compound  symmetry  case  method  remark  result
Ti₂Rh₃Ga  No. 164  -  r2SCAN  -  nearest neighbours (Rh–Ga) 2.59 Å; nearest neighbours (Ti–Rh) 2.61 Å
Ag₂Se₂O₇  No. 2  -  HSE06  -  calculated least direct gap 2.68 eV; calculated band gap with spin-orbit coupling 2.55 eV
Zr₂Pd  No. 69  -  HSE06  -  calculated band gap 0.0 eV
BiGa₂S₄  No. 126  As-on-S substitution, at the defect's most favorable μ limit  r²SCAN with HSE06 band edges  -  formation energy with Fermi level at valence band top (charge +1) 0.71 eV; formation energy with Fermi level at valence band top (charge 0) 1.35 eV; formation energy with Fermi level at valence band top (charge -1) 2.30 eV
single-layer GaS supported on Hf (0001)  -  -  r²SCAN+rVV10  the sheet didn't stay whole  unrelaxed work of separation 5.50 J/m²; spacing 1.85 Å; work function of the contact 4.60 eV; change of vacuum level on adding the sheet 0.417 eV
CdBe₃S₄  No. 160  at p = 0.5 GPa  PBEsol  -  lowest optical phonon at the zone centre (negative if imaginary) 55.34 cm⁻¹
ferroelectric orthorhombic hafnium dioxide  -  defect pair of a La-on-Hf substitution and a Zr-on-Hf substitution  PBE0  -  transition level above valence band (0/-1) 1.13 eV
Sc₂Fe₂CoAl  No. 12  -2% equibiaxial strain in (100)  PBEsol  -  volume 14 Å³/atom
Sc2SeS2  Immm  N on Se's site  r²SCAN with HSE06 band edges  further charges may be stable  unpaired electrons (charge 0) 1; unpaired electrons (charge -1) 0.00
elpasolite Na₂LiAlH₆  -  -  r2SCAN  -  volume 10 Å³/atom
Ca5VP4  P21/m  -  r2SCAN  -  largest atomic moment 2.24 μB; magnetisation 0.00 T; lead of parallel spins over the best other order -22 meV per magnetic atom
TaIrSi  No. 62  Bi-on-Ir substitution, 1/8 substitution  HSE06  -  density of states within about 0.4 eV of the Fermi level 0.283 states/eV per atom
Ba₂MgC₆O₆N₆  No. 148  holes in the valence band  r²SCAN with spin–orbit coupling  The holes are so heavy that they may hop rather than move in bands, which the calculation assumes  Seebeck coefficient at 600 K (doping 1e+18 per cm³) 840 μV/K; Seebeck coefficient at 600 K (doping 1e+19 per cm³) 642 μV/K; Seebeck coefficient at 600 K (doping 1e+20 per cm³) 444 μV/K; Seebeck coefficient at 600 K (doping 1e+21 per cm³) 245 μV/K
YAgS2  P2/m  -  evGW0@r²SCAN  -  calculated band gap 3.3 eV
Ni₅As  No. 12  -  r2SCAN  metallic, and in good metals electrons carry most of the heat  bulk over shear modulus 3.06; longitudinal sound speed 5.50 km/s; transverse sound speed 2.63 km/s; mean sound speed 2.95 km/s; Debye temperature 396 K; minimum lattice thermal conductivity 1.2 W/(m K)
YHfAu₄ (110) surface  No. 123  terminated by YHfAu₄ over YHfAu₄  r2SCAN  -  tensile surface stress averaged over directions 2.6 N/m
tetragonal Nb₄N₅ (100) on a tetragonal GeO₂ (100) substrate  -  -  r²SCAN+rVV10 with HSE06 band edges  this method failed a lab check: a barrier's change between two metals on one substrate  electron barrier -0.32 eV; hole barrier 4.07 eV
SrCoZnP  No. 129  -  r²SCAN+rVV10  -  states at the Fermi level per eV per atom of its element (Sr 4d) 0.44; states at the Fermi level per eV per atom of its element (Co 3d) 0.57; states at the Fermi level per eV per atom of its element (Zn 3d) 0.006; states at the Fermi level per eV per atom of its element (P 3p) 0.27
HgGeSe  P3m1  -  r²SCAN+rVV10  may be too low, without LO-TO splitting  highest phonon frequency 276 cm-1
Zr2Se3S3  Pm  at 600 K  r²SCAN+rVV10  -  frequency below which heat is carried in 100 nm grains (50%) 60 cm-1; frequency below which heat is carried in 100 nm grains (90%) 145 cm-1
InGa4Bi  F-43m  -  PBEsol  -  density of states within about 0.4 eV of the Fermi level 0.465 states/eV per atom
C54 RuAl₂  -  -  r2SCAN  -  formation energy -0.8 eV/atom
rock-salt NiO (100) grown on monoclinic Ba₂ZnO₃ (001)  -  -  r²SCAN+rVV10  -  work of separation 0.99 J/m²; shortest distance across 2.00 Å; interface dipole 1.21 eV
CaRhZn₄  No. 51  -  r2SCAN  -  interband ε2 (3 eV) 10; interband ε2 (5 eV) 4.4
Pd₉Au₂Ag  No. 123  -  PBEsol  -  bulk modulus 191 GPa
Li₃Tl₂  No. 166  -  r2SCAN  -  width of hyperbolic range 0.00 eV; mean interband ε2 from 800 to 2500 nm 22
SrTa2O6  Pnma  -  r2SCAN  -  gap slope with pressure 29.2 meV/GPa; calculated gap slope with log volume -4.00 eV; calculated least direct gap slope with log volume -4.00 eV; hydrostatic bulk modulus 137 GPa
ScGa₂Al₂N₅  No. 160  -0.5% equibiaxial strain in (0001)  HSE12  -  lowest optical phonon at the zone centre (negative if imaginary) 65.10 cm⁻¹
tetragonal perovskite lead titanium oxide  -  Fe interstitial, at the defect's most favorable μ limit  r²SCAN with HSE06 band edges  further charges may be stable  formation energy with Fermi level at valence band top (charge +4) -3.48 eV; formation energy with Fermi level at valence band top (charge +3) -3.20 eV; formation energy with Fermi level at valence band top (charge +2) -1.81 eV; formation energy with Fermi level at valence band top (charge +1) 0.39 eV; formation energy with Fermi level at valence band top (charge 0) 2.95 eV
Sr₂PtAg  No. 123  -  r2SCAN  -  volume 27 Å³/atom
KAuPSe₃  No. 12  [100] axis strained uniaxially by +2.4%  PBEsol  -  volume 27 Å³/atom
Tm2O2Se  P-3m1  -  r2SCAN  4f levels left out  energy above hull 0.0 meV/atom; density 9.12 g/cm³